Computed values

## monoclinic Co2Ni3Al2 (C2/m, monoclinic), (100) surface plane, 7.5 Å thick film
PBEsol+DMFT results
γel: 95.34 mJ/(mol K²)

## ScIrPtGa (Pmmm)
r2SCAN results
convex hull distance ΔE_hull: 61 meV atom⁻¹
E_coh: 5.85 eV/atom
total DOS at the Fermi energy: 0.40 per eV per atom
γ_bare: 3.76 mJ/(mol K²)
mass per unit volume: 13.45 g/cm3
SOC-corrected formation energy: -0.907 eV/atom